Crystal & Symmetry & Theory & Band center of the strongest IR absorption [cm^-1] & Highest infrared intensity among the vibrational modes [km/mol] & Total intensity of the IR-active modes [km/mol] & Highest polar longitudinal optical phonon frequency [cm^-1] \\
\hline
Al$_{10}$MgO$_{16}$ & R3m & DFT-r2SCAN & 489 & 3617 & 20413 & 927 \\
stibnite-type bismuth sulfide & - & r²SCAN+rVV10 and r²SCAN & 105 & 1655 & 4204 & 305 \\